Calculated properties

| crystal | symmetry | case | method | remark | result |
|---|---|---|---|---|---|
| ScPrO$_3$ | Pnma | temperature: 600 K | DFT-r2SCAN | - | frequency at 50% cumulative lattice thermal conductivity 57 cm⁻¹; frequency at 90% cumulative lattice thermal conductivity 251 cm⁻¹ |
| Zr$_3$Gd$_4$O$_{12}$ | P-1 | temperature: 600 K | DFT-r2SCAN | - | frequency at 50% cumulative lattice thermal conductivity 48 cm⁻¹; frequency at 90% cumulative lattice thermal conductivity 161 cm⁻¹ |
| La$_3$Si$_2$O$_8$F | C2/c | temperature: 600 K | DFT-r2SCAN | - | frequency at 50% cumulative lattice thermal conductivity 52 cm⁻¹; frequency at 90% cumulative lattice thermal conductivity 471 cm⁻¹ |
| Bi$_2$Mg$_2$Ba | P-3m1 | temperature: 300 K | r2SCAN+rVV10 | - | frequency at 50% cumulative lattice thermal conductivity 50 cm⁻¹; frequency at 90% cumulative lattice thermal conductivity 74 cm⁻¹ |
| V$_2$O$_5$ | Pnma | temperature: 300 K | r2SCAN+rVV10 | - | frequency at 50% cumulative lattice thermal conductivity 76 cm⁻¹; frequency at 90% cumulative lattice thermal conductivity 384 cm⁻¹ |
| Na$_2$BO$_3$H | Pnma | temperature: 300 K | DFT-r2SCAN | - | frequency at 50% cumulative lattice thermal conductivity 93 cm⁻¹ |
| BiAgSrSe$_3$ | P2$_1$/m | temperature: 300 K | r2SCAN+rVV10 | - | frequency at 50% cumulative lattice thermal conductivity 24 cm⁻¹; frequency at 90% cumulative lattice thermal conductivity 99 cm⁻¹ |
| SrV$_2$O$_{10}$P$_2$ | Fdd2 | temperature: 300 K | r2SCAN+U | - | frequency at 50% cumulative lattice thermal conductivity 67 cm⁻¹; frequency at 90% cumulative lattice thermal conductivity 217 cm⁻¹ |
| CoNbGe | F-43m | temperature: 600 K | DFT-r2SCAN | - | frequency at 50% cumulative lattice thermal conductivity 139 cm⁻¹; frequency at 90% cumulative lattice thermal conductivity 222 cm⁻¹ |
| BiBaLi | P6$_3$/mmc | temperature: 300 K | r2SCAN+rVV10 | - | frequency at 50% cumulative lattice thermal conductivity 46 cm⁻¹; frequency at 90% cumulative lattice thermal conductivity 70 cm⁻¹ |
| Lu4Zr3O12 | P1 | at 300 K | DFT-r2SCAN | - | frequency at 50% cumulative lattice thermal conductivity 46 cm⁻¹; frequency at 90% cumulative lattice thermal conductivity 129 cm⁻¹ |
| GaAlB$_2$O$_6$ | R-3 | temperature: 300 K | DFT-r2SCAN | - | frequency at 50% cumulative lattice thermal conductivity 131 cm⁻¹; frequency at 90% cumulative lattice thermal conductivity 351 cm⁻¹ |
| NiBa$_2$N$_2$ | I4/mmm | temperature: 300 K | DFT-r2SCAN | - | frequency at 50% cumulative lattice thermal conductivity 48 cm⁻¹; frequency at 90% cumulative lattice thermal conductivity 115 cm⁻¹ |
| RhPtF$_6$ | P-1 | temperature: 300 K | DFT-r2SCAN | - | frequency at 50% cumulative lattice thermal conductivity 66 cm⁻¹; frequency at 90% cumulative lattice thermal conductivity 155 cm⁻¹ |
| Bi$_2$Ni$_2$TiMg | I-42d | temperature: 600 K | DFT-r2SCAN | - | frequency at 50% cumulative lattice thermal conductivity 52 cm⁻¹; frequency at 90% cumulative lattice thermal conductivity 89 cm⁻¹ |
| CuZnMnSnSe4 | I-4 | at 300 K | r2SCAN+rVV10 | - | frequency at 50% cumulative lattice thermal conductivity 38 cm⁻¹; frequency at 90% cumulative lattice thermal conductivity 114 cm⁻¹ |
| Bi$_2$LuO$_4$Br | P4/mmm | temperature: 300 K | DFT-r2SCAN | - | frequency at 50% cumulative lattice thermal conductivity 57 cm⁻¹; frequency at 90% cumulative lattice thermal conductivity 294 cm⁻¹ |
| ScAu$_3$O$_6$ | P-1 | temperature: 600 K | DFT-r2SCAN | - | frequency at 50% cumulative lattice thermal conductivity 59 cm⁻¹; frequency at 90% cumulative lattice thermal conductivity 161 cm⁻¹ |
| high-pressure V$_2$O$_9$P$_2$ | - | temperature: 600 K | r2SCAN+U | - | frequency at 50% cumulative lattice thermal conductivity 71 cm⁻¹; frequency at 90% cumulative lattice thermal conductivity 361 cm⁻¹ |
| B1 SrSe | - | temperature: 600 K | r2SCAN+rVV10 | - | frequency at 50% cumulative lattice thermal conductivity 79 cm⁻¹; frequency at 90% cumulative lattice thermal conductivity 128 cm⁻¹ |
| NbSrO$_3$ | Pnma | temperature: 600 K | DFT-r2SCAN | - | frequency at 50% cumulative lattice thermal conductivity 157 cm⁻¹; frequency at 90% cumulative lattice thermal conductivity 429 cm⁻¹ |
| HfP$_2$Se$_6$ | R3 | temperature: 600 K | r2SCAN+rVV10 | - | frequency at 50% cumulative lattice thermal conductivity 29 cm⁻¹; frequency at 90% cumulative lattice thermal conductivity 56 cm⁻¹ |
| α-MnNaO$_2$ | C2/m | temperature: 300 K | r2SCAN+U | - | frequency at 50% cumulative lattice thermal conductivity 155 cm⁻¹; frequency at 90% cumulative lattice thermal conductivity 338 cm⁻¹ |
| MgPt3O6 | Cmmm | at 600 K | DFT-r2SCAN | - | frequency at 50% cumulative lattice thermal conductivity 77 cm⁻¹; frequency at 90% cumulative lattice thermal conductivity 204 cm⁻¹ |
| Mg$_2$Si$_5$N$_8$ | Cc | temperature: 300 K | DFT-r2SCAN | - | frequency at 50% cumulative lattice thermal conductivity 76 cm⁻¹; frequency at 90% cumulative lattice thermal conductivity 290 cm⁻¹ |
| HfSr$_4$O$_6$ | R-3c | temperature: 600 K | DFT-r2SCAN | - | frequency at 50% cumulative lattice thermal conductivity 52 cm⁻¹; frequency at 90% cumulative lattice thermal conductivity 234 cm⁻¹ |
| demicheleite-(Cl) (BiSCl) | Pnma | temperature: 300 K | r2SCAN+rVV10 | - | frequency at 50% cumulative lattice thermal conductivity 29 cm⁻¹; frequency at 90% cumulative lattice thermal conductivity 89 cm⁻¹ |
| Ca$_{10}$P$_6$O$_{24}$S | P-3 | temperature: 300 K | DFT-r2SCAN | - | frequency at 50% cumulative lattice thermal conductivity 77 cm⁻¹; frequency at 90% cumulative lattice thermal conductivity 237 cm⁻¹ |
| FeMg$_2$AsO$_6$ | R3 | temperature: 600 K | r2SCAN+U | - | frequency at 50% cumulative lattice thermal conductivity 97 cm⁻¹; frequency at 90% cumulative lattice thermal conductivity 203 cm⁻¹ |
| AlGaO$_2$ | R-3m | temperature: 600 K | DFT-r2SCAN | These force constants put the top of the spectrum at 736 cm⁻¹, where frozen waves give 822, so the fit is doubtful | frequency at 50% cumulative lattice thermal conductivity 220 cm⁻¹; frequency at 90% cumulative lattice thermal conductivity 468 cm⁻¹ |
| BaNb2O6 | C2221 | at 300 K | DFT-r2SCAN | - | frequency at 50% cumulative lattice thermal conductivity 52 cm⁻¹; frequency at 90% cumulative lattice thermal conductivity 285 cm⁻¹ |
| orthorhombic YFeO3 | Pnma | at 600 K | r2SCAN+U | - | frequency at 50% cumulative lattice thermal conductivity 75 cm⁻¹; frequency at 90% cumulative lattice thermal conductivity 289 cm⁻¹ |